First-principles data

1. SrNi2As2 [I4/mmm, #139]: r2SCAN meta-GGA density 6.46 g/cm³, energy above competing phases -10 meV/atom, cohesive energy 4.10 eV/atom, states at Fermi level 0.63 per eV per atom
2. Ag2SnSe3 [Imm2, #44], interstitial H atom (H_i), at the defect's most favorable μ limit: r2SCAN+rVV10 with HSE06 band edges formation energy with Fermi level at valence band top (charge +1) 1.00 eV, formation energy with Fermi level at valence band top (charge 0) 1.05 eV
3. MgCoPt2B [P4/mmm, #123], same cell size and shape as MgCoNi2B: vdW-DF (remark: doubtful: the average over energy may be far from the value at the Fermi level itself, and can even change the other way) density of states within about 0.2 eV of the Fermi level 0.214 states/eV per atom
4. Rb6OTe2 [P-3m1, #164]: r2SCAN+rVV10 (remark: without LO-TO splitting) highest zone-center phonon frequency 270 cm⁻¹
5. C2H6N8O5 [P-1, #2]: r2SCAN+rVV10 hole mass (at 24° from the normal to the ac plane) 18 m_e, hole mass (at 8° from [111]) 32 m_e, hole mass (at 21° from [10−1]) 46 m_e
6. Hf3TiN [Pm-3m, #221]: r2SCAN meta-GGA electrons per atom (filled shells, Hf 5d) 2.9, band centre from the Fermi level (filled shells, Hf 5d) -1.84 eV, electrons per atom (filled shells, Ti 3d) 2.7, band centre from the Fermi level (filled shells, Ti 3d) -0.89 eV, electrons per atom (filled shells, N 2p) 4.1, band centre from the Fermi level (filled shells, N 2p) -5.06 eV
7. beta-gallium sesquioxide, C-Fe pair (C_O–Fe_Ga): PBE0 (remark: the host may rearrange around C_O–Fe_Ga(+6); C_O–Fe_Ga(+6) may not be converged; the host may rearrange around C_O–Fe_Ga(+5); C_O–Fe_Ga(+5) may not be converged) transition level above valence band (+6/+5) 1.85 eV
8. In5Bi [R32, #155]: r2SCAN meta-GGA field gradient Vzz (Bi) -24.4 ×10²¹ V/m², field gradient's asymmetry (Bi) 0.00, quadrupole coupling size (Bi) 249 MHz, highest NQR line (Bi) 41.5 MHz
9. polar orthorhombic hafnium(IV) oxide [Pca2_1, #29], substitutional Mg impurity at the Hf site (Mg_Hf): HSE06 hybrid DFT (remark: the host may rearrange around Mg_Hf(+1); the host may rearrange around Mg_Hf(0)) transition level above valence band (+1/0) 0.76 eV, transition level below conduction band (+1/0) 5.32 eV
10. Sc4Mn4Si7 [I4/mmm]: r2SCAN meta-GGA nearest neighbours (Si–Si) 2.37 Å, nearest neighbours (Mn–Si) 2.44 Å, nearest neighbours (Sc–Si) 2.74 Å
11. RbZnSn3 [Cmcm, #63]: Eliashberg theory (on r2SCAN's linear response, with PBEsol's spin-orbit correction) product of λ and the phonons' mean square energy in r2SCAN, with any correction for spin-orbit coupling 55 meV², logarithmic mean energy of the phonons that couple in r2SCAN, with any correction for spin-orbit coupling 8.8 meV
12. Bi(SeO3)Cl [Pnma, #62]: r2SCAN meta-GGA theoretical least direct gap 4.35 eV, theoretical band gap with spin-orbit coupling 3.36 eV
13. Mo2InGaO8 [Imm2, #44]: r2SCAN meta-GGA lowest optical phonon at the zone centre (negative if imaginary) 84.88 cm⁻¹
14. Zr2ON2 [P1, #1], native N interstitial (N_i), at the defect's most favorable μ limit: r2SCAN with HSE06 band edges (remark: further charges may be stable) formation energy with Fermi level at valence band top (charge +1) 2.19 eV, formation energy with Fermi level at valence band top (charge 0) 3.54 eV, formation energy with Fermi level at valence band top (charge -1) 5.04 eV
15. Rb2Sm2PaTe6 [C2/m, #12]: r2SCAN+rVV10 sizes of spin moments without 4f moments (with spin-orbit coupling, Pa) 1.02 μB, net spin moment without 4f moments (with spin-orbit coupling) 0.95 μB per formula unit
16. SrIn2Sn2 [I4/mmm, #139], 119Sn Mössbauer spectrum: r2SCAN meta-GGA isomer shift against CaSnO3 or SnO2 (Sn) 2.43 mm/s, quadrupole splitting (Sn) 1.19 mm/s, field gradient Vzz (Sn) -14.4 ×10²¹ V/m², field gradient's asymmetry (Sn) 0.00
17. Ba(OH)I·4H2O [P-1]: HSE06 hybrid DFT electronic permittivity 2.62, refractive index 1.62, birefringence 0.023, reflectance below the gap 0.056, electronic polarisability 16.0 Å³ per formula unit
18. Ba2CoNbO6 [I4/mmm]: r2SCAN+U mean phonon frequency (Ba) 113 cm-1, mean phonon frequency (Co) 217 cm-1, mean phonon frequency (Nb) 242 cm-1, mean phonon frequency (O) 382 cm-1
19. Sc2PdZn6 [C2/m, #12]: r2SCAN meta-GGA states at the Fermi level per eV per atom of its element (Sc 3d) 1.04, states at the Fermi level per eV per atom of its element (Pd 4d) 0.17, states at the Fermi level per eV per atom of its element (Zn 3d) 0.009
20. MgCoPt2 [P4/mmm, #123]: r2SCAN meta-GGA magnetisation 0.50 T
21. tetragonal Pb2ZrTiO6 (100) [perovskite (110)]/α-Ge3N4 (10-10) heterojunction: r2SCAN+rVV10 with HSE06 band edges valence offset (film less substrate) -1.07 eV
22. CsCdAuS2 [Cmme, #67], 300 K: r2SCAN+rVV10 frequency below which heat is carried (50%) 30 cm-1, frequency below which heat is carried (90%) 92 cm-1
23. HfZr3Sn2N2 [P3m1, #156]: r2SCAN meta-GGA mean Bader charge (Hf) 1.60 e, mean Bader charge (Zr) 1.47 e, mean Bader charge (Sn) -1.02 e, mean Bader charge (N) -1.98 e
24. Ag2InGaSe4 [I-4, #82]: r2SCAN meta-GGA electronic permittivity by r2SCAN 8.03